First-principles data

Calculations on wurtzite manganese(II) oxide with PBE0 yield a cell volume of 52.76 Å³ and a number of atoms in the cell of 4.

Calculations on PrCd₁₁ (Pm3̄m) with r²SCAN yield a cell volume of 814.3 Å³ and a number of formula units Z of 3.

Calculations on Ba3SrO4 (Pm-3m) with DFT-LDA yield a cell volume of 155.5 Å³ and a number of atoms in the cell of 8.

Calculations on Zn₇SeTe₆ (R3m) with Stillinger-Weber (force field) yield a cell volume (hexagonal axes, Z = 3) of 1156 Å³.

With DFT-LDA, we obtain for Ti₄AlO₂S (P6̄m2) a cell volume (Z = 1) of 95.46 Å³ and a volume per atom of 11.93 Å³.

Calculations on B₄PAsSb₂ (R3m) with r2SCAN0 yield a cell volume (hexagonal axes, Z = 3) of 362.5 Å³.

Calculations on CsCuF₃ (P4/mbm) with HSE yield a cell volume of 171.0 Å³, a number of atoms in the cell of 10 and a volume per atom of 17.10 Å³.

Calculations on Ir2CuAgAl4 (C222) with r2SCAN-L yield a cell volume of 224.7 Å³ and a number of atoms in the cell of 16.

Calculations on Ti₄RhCu (P4/mmm) with PET-OMat-S (machine-learned potential) yield a cell volume of 92.95 Å³, a number of formula units Z of 1 and a volume per atom of 15.49 Å³.

Calculations on Ba₃EuH₄Cl₄ (I4mm) with HSE yield a cell volume of 537.9 Å³, a number of formula units Z of 2 and a volume per atom of 22.41 Å³.

With r²SCAN, we obtain for GeSi₂N₄ (I4̄2d) a cell volume of 282.8 Å³ and a number of atoms in the cell of 28.

With r²SCAN, we obtain for K₂Rh₂GeO₆ (C2/m) a cell volume of 289.7 Å³ and a number of atoms in the cell of 22.